{"compound": "KYTe2", "space_group": "R-3m, No. 166", "system": "electrons as charge carriers", "method": "HSE06+SOC", "S (900 K, doping 1e+18 cm⁻³) [μV/K]": -677, "S (900 K, doping 1e+19 cm⁻³) [μV/K]": -479, "S (900 K, doping 1e+20 cm⁻³) [μV/K]": -284, "S (900 K, doping 1e+21 cm⁻³) [μV/K]": -116}
{"compound": "NaNb3O8", "space_group": "Ibam, No. 72", "system": "electrons as charge carriers", "method": "HSE06+SOC", "S (900 K, doping 1e+18 cm⁻³) [μV/K]": -717, "S (900 K, doping 1e+19 cm⁻³) [μV/K]": -519, "S (900 K, doping 1e+20 cm⁻³) [μV/K]": -321, "S (900 K, doping 1e+21 cm⁻³) [μV/K]": -131}